Y<sub>4</sub>Rh<sub>3</sub>Si (#25) / r2SCAN meta-GGA / ε<sub>2</sub> at 3 eV excluding the intraband (Drude) term: 12 / ε<sub>2</sub> at 5 eV excluding the intraband (Drude) term: 6.0
YPt<sub>4</sub>Au (#216) / r2SCAN meta-GGA / ε<sub>2</sub> at 3 eV excluding the intraband (Drude) term: 17 / ε<sub>2</sub> at 5 eV excluding the intraband (Drude) term: 8.4
Y<sub>2</sub>Pt<sub>3</sub>GaAl<sub>4</sub> (#115) / r2SCAN meta-GGA / ε<sub>2</sub> at 0.5 eV excluding the intraband (Drude) term: 69 / ε<sub>2</sub> at 0.75 eV excluding the intraband (Drude) term: 47 / ε<sub>2</sub> at 1 eV excluding the intraband (Drude) term: 32 / ε<sub>2</sub> at 1.25 eV excluding the intraband (Drude) term: 19 / ε<sub>2</sub> at 1.5 eV excluding the intraband (Drude) term: 20 / ε<sub>2</sub> at 2 eV excluding the intraband (Drude) term: 13
Ba<sub>2</sub>Ag<sub>2</sub>Br (#166) / r2SCAN+rVV10 / ε<sub>2</sub> at 3 eV excluding the intraband (Drude) term: 2.9 / ε<sub>2</sub> at 5 eV excluding the intraband (Drude) term: 2.8
Hf<sub>3</sub>CoPd<sub>2</sub>Al<sub>3</sub> (#189) / r2SCAN meta-GGA / ε<sub>2</sub> at 0.5 eV excluding the intraband (Drude) term: 32 / ε<sub>2</sub> at 0.75 eV excluding the intraband (Drude) term: 31 / ε<sub>2</sub> at 1 eV excluding the intraband (Drude) term: 21 / ε<sub>2</sub> at 1.25 eV excluding the intraband (Drude) term: 21 / ε<sub>2</sub> at 1.5 eV excluding the intraband (Drude) term: 30 / ε<sub>2</sub> at 2 eV excluding the intraband (Drude) term: 32
YPt<sub>6</sub>In (#123) / r2SCAN meta-GGA / ε<sub>2</sub> at 0.5 eV excluding the intraband (Drude) term: 25 / ε<sub>2</sub> at 0.75 eV excluding the intraband (Drude) term: 36 / ε<sub>2</sub> at 1 eV excluding the intraband (Drude) term: 38 / ε<sub>2</sub> at 1.25 eV excluding the intraband (Drude) term: 35 / ε<sub>2</sub> at 1.5 eV excluding the intraband (Drude) term: 26 / ε<sub>2</sub> at 2 eV excluding the intraband (Drude) term: 29
Ba<sub>2</sub>AgIrO<sub>6</sub> (#225) / r2SCAN meta-GGA / ε<sub>2</sub> at 3 eV excluding the intraband (Drude) term: 6.3 / ε<sub>2</sub> at 5 eV excluding the intraband (Drude) term: 2.7
KPt5Ge2 (Immm) / r2SCAN meta-GGA / ε<sub>2</sub> at 3 eV excluding the intraband (Drude) term: 11 / ε<sub>2</sub> at 5 eV excluding the intraband (Drude) term: 5.3
LuNiGa (#62) / r2SCAN meta-GGA / ε<sub>2</sub> at 3 eV excluding the intraband (Drude) term: 12 / ε<sub>2</sub> at 5 eV excluding the intraband (Drude) term: 7.7
TaS3 (P21/m) / r2SCAN+rVV10 / ε<sub>2</sub> at 0.5 eV excluding the intraband (Drude) term: 13 / ε<sub>2</sub> at 0.75 eV excluding the intraband (Drude) term: 4.2 / ε<sub>2</sub> at 1 eV excluding the intraband (Drude) term: 2.1 / ε<sub>2</sub> at 1.25 eV excluding the intraband (Drude) term: 2.3 / ε<sub>2</sub> at 1.5 eV excluding the intraband (Drude) term: 3.8 / ε<sub>2</sub> at 2 eV excluding the intraband (Drude) term: 5.1
BaCa2MgIn4 (R-3m) / r2SCAN meta-GGA / ε<sub>2</sub> at 3 eV excluding the intraband (Drude) term: 6.6 / ε<sub>2</sub> at 5 eV excluding the intraband (Drude) term: 3.5
Ti<sub>2</sub>Ni<sub>2</sub>CuAl<sub>5</sub> (#127) / r2SCAN meta-GGA / ε<sub>2</sub> at 0.5 eV excluding the intraband (Drude) term: 73 / ε<sub>2</sub> at 0.75 eV excluding the intraband (Drude) term: 48 / ε<sub>2</sub> at 1 eV excluding the intraband (Drude) term: 41 / ε<sub>2</sub> at 1.25 eV excluding the intraband (Drude) term: 38 / ε<sub>2</sub> at 1.5 eV excluding the intraband (Drude) term: 39 / ε<sub>2</sub> at 2 eV excluding the intraband (Drude) term: 22